Task: estimate the PBEsol+DMFT result for PtNi (Amm2, orthorhombic) ([001] axis strained by +1%, remaining dimensions unchanged).
Answer: electronic heat capacity coefficient γ 23.12 mJ/(mol K²)
When unstrained Pt0.5Ni0.5 (alloy, disordered fcc, Fm-3m) is measured, the Sommerfeld coefficient is 12.81 mJ/(mol K²) (polycrystal, disordered, low-temperature specific heat).

Q: What does PBEsol+DMFT give for GaCoMnTi (F-43m, cubic) ((001)-plane biaxial strain: -0.8%)?
A: The electronic heat capacity coefficient γ is 46.52 mJ/(mol K²).

Q: What does PBEsol+DMFT give for AlFe2MnNb2 (Cmcm, orthorhombic)?
A: The electronic heat capacity coefficient γ is 102.36 mJ/(mol K²).

Q: What does PBEsol+DMFT give for PdNb (P4/mmm, tetragonal)?
A: The electronic heat capacity coefficient γ is 4.566 mJ/(mol K²).

Task: estimate the PBEsol+DMFT result for AuNi4Sc (F-43m, cubic).
Answer: electronic heat capacity coefficient γ 25.206 mJ/(mol K²)

Q: What does PBEsol+DMFT give for WMoHfN3 (Imm2, orthorhombic) (under 5 GPa)?
A: The electronic heat capacity coefficient γ is 8.034 mJ/(mol K²).

Q: What does PBEsol+DMFT give for TiPtTe4 (P-3m1)?
A: The electronic heat capacity coefficient γ is 7.548 mJ/(mol K²).

Task: estimate the PBEsol+DMFT result for Co2RuMgC (P4/mmm, tetragonal) ((001)-plane biaxial strain: +3%).
Answer: electronic heat capacity coefficient γ 39.920 mJ/(mol K²)

Q: What does PBEsol+DMFT give for NbP2 (niobium diphosphide) (C2/m, monoclinic) (+2.4% uniaxial strain parallel to [010])?
A: The electronic heat capacity coefficient γ is 0.462 mJ/(mol K²).

Q: What does PBEsol+DMFT give for Ir3Co5Ti8 (I4/mmm, tetragonal)?
A: The electronic heat capacity coefficient γ is 99.38 mJ/(mol K²).

Task: estimate the PBEsol+DMFT result for HfVSe3Te (P3m1).
Answer: electronic heat capacity coefficient γ 33.948 mJ/(mol K²)

Q: What does PBEsol+DMFT give for Ni2RhSc (P4/mmm, tetragonal)?
A: The electronic heat capacity coefficient γ is 23.600 mJ/(mol K²).

Q: What does PBEsol+DMFT give for Nb2S5 (C2/m, monoclinic)?
A: The electronic heat capacity coefficient γ is 0.798 mJ/(mol K²).

Task: estimate the PBEsol+DMFT result for the (001) surface of Ni2SnAs (Pmmn) (13.0 Å film).
Answer: electronic heat capacity coefficient γ 5.760 mJ/(mol K²)

Q: What does PBEsol+DMFT give for Al3PdNi2Zr3 (P-62m, hexagonal)?
A: The electronic heat capacity coefficient γ is 9.288 mJ/(mol K²).

Task: estimate the PBEsol+DMFT result for FeRu2 (P21/m).
Answer: electronic heat capacity coefficient γ 16.791 mJ/(mol K²)

Q: What does PBEsol+DMFT give for MoW2ZrS8 (Pmm2, orthorhombic)?
A: The electronic heat capacity coefficient γ is 7.43 mJ/(mol K²).

Task: estimate the PBEsol+DMFT result for PtPdW (Cmcm, orthorhombic) ((100)-plane biaxial strain: +2.4%).
Answer: electronic heat capacity coefficient γ 4.572 mJ/(mol K²)

Task: estimate the PBEsol+DMFT result for AuNi2Zr2 (P4/mbm, tetragonal).
Answer: electronic heat capacity coefficient γ 7.385 mJ/(mol K²)

Task: estimate the PBEsol+DMFT result for Co3RhIr2(11-20) (P3m1, trigonal) (slab thickness = 3.9 Å).
Answer: electronic heat capacity coefficient γ 117.90 mJ/(mol K²)

Task: estimate the PBEsol+DMFT result for ZnCo3(11-20) (R-3m, rhombohedral) (slab thickness = 3.8 Å).
Answer: electronic heat capacity coefficient γ 97.76 mJ/(mol K²)

Q: What does PBEsol+DMFT give for ZnPt3V2 (P4/mmm, tetragonal)?
A: The electronic heat capacity coefficient γ is 11.694 mJ/(mol K²).

Q: What does PBEsol+DMFT give for Rh2FeHf3 (P4/mmm, tetragonal)?
A: The electronic heat capacity coefficient γ is 14.364 mJ/(mol K²).

Q: What does PBEsol+DMFT give for CoNi4Cu (P4/mmm)?
A: The electronic heat capacity coefficient γ is 96.24 mJ/(mol K²).

Q: What does PBEsol+DMFT give for NbRhCo4 (F-43m)?
A: The electronic heat capacity coefficient γ is 75.54 mJ/(mol K²).

Q: What does PBEsol+DMFT give for Zn2RhMgO6 (R3, rhombohedral) (under 5 GPa)?
A: The electronic heat capacity coefficient γ is 21.77 mJ/(mol K²).

Q: What does PBEsol+DMFT give for V2Zr4CN5 (P3m1, trigonal)?
A: The electronic heat capacity coefficient γ is 11.69 mJ/(mol K²).

Task: estimate the PBEsol+DMFT result for fct PtCo (shear strain of +1.12% between the [100] and [001] directions).
Answer: electronic heat capacity coefficient γ 45.48 mJ/(mol K²)

Q: What does PBEsol+DMFT give for PdNiLa4N4 (Cmmm, orthorhombic)?
A: The electronic heat capacity coefficient γ is 0.70 mJ/(mol K²).

Task: estimate the PBEsol+DMFT result for Ni4B (R-3m).
Answer: electronic heat capacity coefficient γ 22.015 mJ/(mol K²)

Task: estimate the PBEsol+DMFT result for NiS2 (nickel disulfide) (Pnnm, orthorhombic) (in the NiSe2 lattice).
Answer: electronic heat capacity coefficient γ 15.081 mJ/(mol K²)

Q: What does PBEsol+DMFT give for Al5Co2Ta (I4/mmm, tetragonal)?
A: The electronic heat capacity coefficient γ is 3.272 mJ/(mol K²).